At the GGA-PBEsol level, tetragonal AlRh2Ta in P4/mmm shows a lowest optical phonon frequency at Γ (imaginary shown as negative) of 134.0 cm^-1, an isotropically averaged linear thermal expansion coefficient (TEC) at 300 K of 7.942 ppm/°C, an average Grüneisen parameter at 300 K of 2.088, a C_p at 300 K of 94.56 J/(mol K) and an entropy at 298.15 K of 122.36 J/(mol K).

According to r²SCAN, VMoIr2 in P4/mmm has a hull distance of 53 meV/atom, a cohesion energy of 6.56 eV per atom, a DOS at the Fermi level of 0.82 per eV per atom, a bare Sommerfeld coefficient of 7.72 mJ/(mol K²), a mass per unit volume of 15.52 g/cm^3 and a formation energy with SOC of -0.421 eV per atom.

According to r2SCAN+rVV10, harmonic, Heusler SnTiRu2 has an edge wavenumber ratio ν_high/ν_low for the first gap in the r2SCAN lattice vibration spectrum (1 in the absence of a gap) of 1, a r2SCAN-calculated energy of zero-point motion of 36.9 meV/atom and a harmonic vibrational entropy at 298 K from r2SCAN of 112.8 J/(mol K).

According to r²SCAN, rhombohedral Fe3Te4 in R-3 has a hull distance of 74 meV/atom, a cohesion energy of 3.34 eV per atom, a DOS at the Fermi level of 0.42 per eV per atom, a bare Sommerfeld coefficient of 6.93 mJ/(mol K²), a mass per unit volume of 6.89 g/cm^3 and a formation energy with SOC of -0.040 eV per atom.

At the r²SCAN level, La2MnNi3Sb4 in P-4m2 shows a hull distance of 80 meV/atom, a cohesion energy of 4.23 eV per atom, a DOS at the Fermi level of 0.35 per eV per atom, a bare Sommerfeld coefficient of 8.3 mJ/(mol K²), a mass per unit volume of 7.86 g/cm^3 and a formation energy with SOC of -0.709 eV per atom.

According to r²SCAN, rhombohedral SnHf2P in R3m has a hull distance of 84 meV/atom, a cohesion energy of 5.71 eV per atom, a DOS at the Fermi level of 0.36 per eV per atom, a bare Sommerfeld coefficient of 3.40 mJ/(mol K²), a mass per unit volume of 10.3 g/cm^3 and a formation energy with SOC of -0.866 eV per atom.

At the r2SCAN+U level, Ca3Cu2V3O12 in Fddd shows a hull distance of 10 meV/atom, a DOS at the Fermi level of 0.20 per eV per atom, a bare Sommerfeld coefficient of 9.4 mJ/(mol K²) and a mass per unit volume of 4.12 g/cm^3.

At the r²SCAN level, Y5ScCu6 in Immm shows a hull distance of 27 meV/atom, a cohesion energy of 4.22 eV per atom, a DOS at the Fermi level of 0.54 per eV per atom, a bare Sommerfeld coefficient of 15.4 mJ/(mol K²) and a mass per unit volume of 5.99 g/cm^3.

According to r2SCAN+rVV10, glassy Si27.8Ca8.3O63.9 (remark: a learned potential made the glass) has a vibrational entropy at 300 K of 1.88 k_B per atom and a ZPE of 96.4 meV/atom.

At the r²SCAN level, La2Pd2Au in P4/mbm shows a hull distance of 15 meV/atom, a cohesion energy of 4.77 eV per atom, a DOS at the Fermi level of 0.76 per eV per atom, a bare Sommerfeld coefficient of 8.95 mJ/(mol K²), a mass per unit volume of 9.63 g/cm^3 and a formation energy with SOC of -0.873 eV per atom.

According to PBEsol+DMFT, Pd6SbTe2 in I4mm has a coefficient of the T-linear term in the electronic heat capacity of 9.018 mJ/(mol K²).

At the r²SCAN level, BaFe2P2 in I4/mmm shows a C_v(50 K) of 30.5 J/(mol K), a C_v(100 K) of 66.0 J/(mol K), a C_v(200 K) of 101.5 J/(mol K), a C_v(298 K) of 113.0 J/(mol K), a C_v(600 K) of 121.5 J/(mol K) and a C_v(1000 K) of 123.5 J/(mol K).